First-principles data

ordered CoIn0.2Al0.8 [No. 123] by r²SCAN -> electric field gradient Vzz at In -2.79 ×10²¹ V/m², asymmetry parameter η of the In EFG tensor 0.12, magnitude of the In quadrupole coupling constant 52.1 MHz, highest nuclear quadrupole resonance frequency of indium 8.67 MHz
Ba6GeP2 [C2/m] by r2SCAN+rVV10 -> electric field gradient Vzz at Ge -0.76 ×10²¹ V/m², asymmetry parameter η of the Ge EFG tensor 0.31, magnitude of the Ge quadrupole coupling constant 3.62 MHz, highest nuclear quadrupole resonance frequency of germanium 0.599 MHz, electric field gradient Vzz at P -0.62 ×10²¹ V/m², asymmetry parameter η of the P EFG tensor 0.62
Ti8Bi2Sb [No. 12] by r²SCAN -> electric field gradient Vzz at Bi 8.38 ×10²¹ V/m², asymmetry parameter η of the Bi EFG tensor 0.65, magnitude of the Bi quadrupole coupling constant 85.5 MHz, highest nuclear quadrupole resonance frequency of bismuth 13.8 MHz, electric field gradient Vzz at Sb -6.82 ×10²¹ V/m², asymmetry parameter η of the Sb EFG tensor 0.96
TlCuScSe3 [No. 11] by r2SCAN+rVV10 -> electric field gradient Vzz at Sc 0.71 ×10²¹ V/m², asymmetry parameter η of the Sc EFG tensor 0.60, magnitude of the Sc quadrupole coupling constant 3.80 MHz, highest nuclear quadrupole resonance frequency of scandium 0.782 MHz
Mg3PdAl3Si2 [No. 189] by r²SCAN -> electric field gradient Vzz at Si -0.64 ×10²¹ V/m², asymmetry parameter η of the Si EFG tensor 0.00
Ca2PdGe3 [Fmmm] by r²SCAN -> electric field gradient Vzz at Pd 11.4 ×10²¹ V/m², asymmetry parameter η of the Pd EFG tensor 0.04, magnitude of the Pd quadrupole coupling constant 182 MHz, highest nuclear quadrupole resonance frequency of palladium 54.6 MHz
Sc10Sn3Sb3 [No. 189] by r²SCAN -> electric field gradient Vzz at Sn 11.1 ×10²¹ V/m², asymmetry parameter η of the Sn EFG tensor 0.31, electric field gradient Vzz at Sb 9.67 ×10²¹ V/m², asymmetry parameter η of the Sb EFG tensor 0.20, magnitude of the Sb quadrupole coupling constant 127 MHz, highest nuclear quadrupole resonance frequency of antimony 37.8 MHz
RbTlVCl4 [No. 107] by r2SCAN+U+rVV10 -> electric field gradient Vzz at Rb -1.01 ×10²¹ V/m², asymmetry parameter η of the Rb EFG tensor 0.00, magnitude of the Rb quadrupole coupling constant 3.27 MHz, highest nuclear quadrupole resonance frequency of rubidium 1.63 MHz, electric field gradient Vzz at Tl -2.40 ×10²¹ V/m², asymmetry parameter η of the Tl EFG tensor 0.00
SrLa2AlO [P4/mmm] by r2SCAN+rVV10 -> electric field gradient Vzz at Sr -4.14 ×10²¹ V/m², asymmetry parameter η of the Sr EFG tensor 0.00, magnitude of the Sr quadrupole coupling constant 30.5 MHz, highest nuclear quadrupole resonance frequency of strontium 5.09 MHz, electric field gradient Vzz at La -11.1 ×10²¹ V/m², asymmetry parameter η of the La EFG tensor 0.21
Ca2RhZn2 [No. 71] by r²SCAN -> electric field gradient Vzz at Zn 6.55 ×10²¹ V/m², asymmetry parameter η of the Zn EFG tensor 0.55, magnitude of the Zn quadrupole coupling constant 19.3 MHz, highest nuclear quadrupole resonance frequency of zinc 5.50 MHz
RbK2GdNb2O8 [No. 164] by r²SCAN -> electric field gradient Vzz at Rb -4.21 ×10²¹ V/m², asymmetry parameter η of the Rb EFG tensor 0.00, magnitude of the Rb quadrupole coupling constant 13.6 MHz, highest nuclear quadrupole resonance frequency of rubidium 6.79 MHz, electric field gradient Vzz at K -1.73 ×10²¹ V/m², asymmetry parameter η of the K EFG tensor 0.00
Y4CoNi3 [Pmm2] by r²SCAN -> electric field gradient Vzz at Co -2.57 ×10²¹ V/m², asymmetry parameter η of the Co EFG tensor 0.50, magnitude of the Co quadrupole coupling constant 26.1 MHz, highest nuclear quadrupole resonance frequency of cobalt 5.44 MHz
Zn2FeTaO6 [No. 11] by r2SCAN+U -> electric field gradient Vzz at Fe 2.70 ×10²¹ V/m², asymmetry parameter η of the Fe EFG tensor 0.63, electric field gradient Vzz at Ta 30.6 ×10²¹ V/m², asymmetry parameter η of the Ta EFG tensor 0.20, magnitude of the Ta quadrupole coupling constant 2346 MHz, highest nuclear quadrupole resonance frequency of tantalum 501 MHz
FrMgInF6 [Imma] by r²SCAN -> electric field gradient Vzz at Fr -3.10 ×10²¹ V/m², asymmetry parameter η of the Fr EFG tensor 0.60, electric field gradient Vzz at Mg -1.48 ×10²¹ V/m², asymmetry parameter η of the Mg EFG tensor 0.01, magnitude of the Mg quadrupole coupling constant 7.14 MHz, highest nuclear quadrupole resonance frequency of magnesium 2.14 MHz
Gd3Mg3TlIn2 [No. 189] by r²SCAN -> electric field gradient Vzz at Gd 12.2 ×10²¹ V/m², asymmetry parameter η of the Gd EFG tensor 0.96, magnitude of the Gd quadrupole coupling constant 376 MHz, highest nuclear quadrupole resonance frequency of gadolinium 215 MHz, electric field gradient Vzz at Mg -0.37 ×10²¹ V/m², asymmetry parameter η of the Mg EFG tensor 0.87
MoRhPt2 [No. 25] by r²SCAN -> electric field gradient Vzz at Mo 4.04 ×10²¹ V/m², magnitude of the Mo quadrupole coupling constant 2.15 MHz, highest nuclear quadrupole resonance frequency of molybdenum 0.594 MHz, electric field gradient Vzz at Rh 1.43 ×10²¹ V/m²